DFT results

Crystal  Space group  Method  Lattice constant a [Å]  Lattice constant c [Å]  Density [g/cm³]  Mean distance to the nearest neighbour [Å]
YHfN₂  R3̄m, no. 166  r2SCAN  3.297  16.41  9.523  2.307